First-principles data

Compound & Space group & Functional & Shear modulus [GPa] & Young's modulus [GPa] & Poisson ratio & Density [g/cm³] & Hydrostatic bulk modulus [GPa] & Universal anisotropy index \\
\hline
Hf4MnZn3 & P4/mmm & DFT (r2SCAN) & 66.0 & 170 & 0.29 & 11.7 & 135 & 0.58 \\
Y$_5$Al$_2$Te & I4/mcm & DFT (r2SCAN) & 26.1 & 67.6 & 0.30 & 4.77 & 52.5 & 3.4 \\